Calculated properties

* trigonal KSrYCl₆ (P3̄1c): r²SCAN+rVV10 distance to the next valence band 0.00 eV
* triclinic C₃₀H₃₉N₃O₇ (P1): r²SCAN+rVV10 distance to the next valence band 0.16 eV
* tetragonal AgZn₂AlO₄ (I4̄2m): DFT-r2SCAN distance to the next valence band 0.66 eV
* rhombohedral Ba₂AsAt (R3̄m): r²SCAN+rVV10 distance to the next valence band 0.00 eV
* CsEr2Ag3Te5 (Cmcm): r²SCAN+rVV10 distance to the next valence band 0.09 eV
* orthorhombic CaMg₃O₄ (Pmmm): DFT-r2SCAN distance to the next valence band 0.00 eV
* monoclinic MgHgTe₂ (C2/c): r²SCAN+rVV10 distance to the next valence band 0.00 eV
* triclinic C₄H₁₂O₁₀Sr (P1̄): r²SCAN+rVV10 distance to the next valence band 0.02 eV
* monoclinic KCaSiO₃(OH) (P2₁): DFT-r2SCAN distance to the next valence band 0.00 eV
* monoclinic Tl₂PrPmS₄ (P2/m): r²SCAN+rVV10 distance to the next valence band 0.61 eV
* Mg2CdP2 (P3m1): DFT-r2SCAN distance to the next valence band 0.06 eV
* trigonal CaAg₂Se₂ (P3̄m1): DFT-r2SCAN distance to the next valence band 0.00 eV
* monazite-type CaSO4 (P21/c): DFT-r2SCAN distance to the next valence band 0.00 eV
* triclinic C₅H₇N₃OS₂ (P1̄): r²SCAN+rVV10 distance to the next valence band 0.25 eV
* Nd7O5(SeO3)4Cl3 (P-1): DFT-r2SCAN distance to the next valence band 0.00 eV
* Lu3TaO7 (P-1): DFT-r2SCAN distance to the next valence band 0.06 eV
* Sr4Ta2O9 (P21/c): DFT-r2SCAN distance to the next valence band 0.00 eV
* tetragonal RbNaO (P4/nmm): DFT-r2SCAN distance to the next valence band 0.00 eV